First-principles data

Within ensemble Monte Carlo (on r²SCAN's valleys corrected by HSE06), Be1 S4 Zn3 [R3m] is found to have a mean velocity of electrons over their first 50 nm at 100 kV/cm of 1.73 10⁷ cm/s and a drift velocity of electrons at 100 kV/cm of 1.50 10⁷ cm/s.